Computed values

We ran r2SCAN on Ga₄CaO₇ in Pmn2₁ (remark: signs depend on the cell's orientation) and found that its electrooptic constant r23 is -5.05 pm/V, its electrooptic constant r13 is 2.61 pm/V, its electrooptic constant r33 is -1.36 pm/V, its electrooptic constant r51 is 1.17 pm/V and its electrooptic constant r42 is -0.46 pm/V.
We ran r2SCAN+U+rVV10 on MoOF in C2/m and found that its shortest Mo–O distance is 2.05 Å and its shortest Mo–F distance is 2.20 Å.
When Zr₃HfC in Pm3̄m is calculated with HSE06, the D(E) averaged from about 0.2 eV below to about 0.2 eV above EF is 0.997 states/eV per atom.
When the (10-11) surface of BaAl2Si2O8 in P-3 (ending in AlO over O, from the bulk band edges) is calculated with HSE06, the surface IP is 8.7 eV.
We ran PBEsol on KAgO2 in C2/m and found that its calculated minimum direct energy gap is 1.373 eV.
When perovskite erbium chromite is calculated with r2SCAN+U+rVV10, without spin-orbit coupling, at 300 K, the electron DOS mass is 3.71 mₑ and the valence-band DOS effective mass is 8.36 mₑ.
When NiZr2Se4 in C2/m is calculated with HSE06, the maximum absolute local magnetic moment on Ni (atomic-sphere integration) is 0.98 Bohr magnetons.
We ran r2SCAN+rVV10 on cubic TiIr₃ (100) on an orthorhombic Sb₂S₃ (100) substrate (remark: this method failed a lab check: work of separation) and found that its W_sep is 2.51 J/m².
We ran r2SCAN+rVV10 with HSE06 band edges on monoclinic PbTi₃O₇ (001) grown on tetragonal SrTiN₂ (001) and found that its valence band lineup (film measured from the substrate) is -1.41 eV and its conduction band lineup (film measured from the substrate) is -0.0440 eV.
We ran r2SCAN+rVV10 on cubic BaMoO₃ (110) on a trigonal BeF₂ (101̄1) substrate (remark: this method failed a lab check: work of separation) and found that its W_sep is 1.24 J/m².
When Mn₇LiSe₈ in Fm3̄m is calculated with r2SCAN (remark: the magnetic order is undecided), the magnetic moment per atom is 0.0 μB per atom.
When Sr2YPdO6 in Fm-3m is calculated with r2SCAN, the shortest Pd–O distance is 1.94 Å, the shortest Y–O distance is 2.16 Å and the shortest Sr–O distance is 2.91 Å.